- Tl2TeI6 [P2_1/c]: r²SCAN+rVV10 maximum phonon frequency 170 1/cm, highest Γ-point LO phonon wavenumber 170 1/cm, phonon band centre 66 1/cm, TD derived from the average phonon frequency 127 K, largest phonon band gap 27 1/cm, zero-point energy 12.3 meV/atom
- Zr5Cu2Al [I4/mmm], (100) slab, 4.3 Å film: HSEsol electronic density of states near the Fermi level (within about 0.2 eV) 0.879 states/eV per atom
- V3PtN [Pm-3m]: r2SCAN cell length a 3.915 Å, mass per unit volume 10.02 g/cm³, mean NN distance 2.120 Å
- KPu4Cl12 [Im-3]: r²SCAN+U Pu spin moment magnitude (with SOC) 4.77 Bohr magnetons, total spin magnetic moment with spin-orbit coupling 20.43 μB per formula unit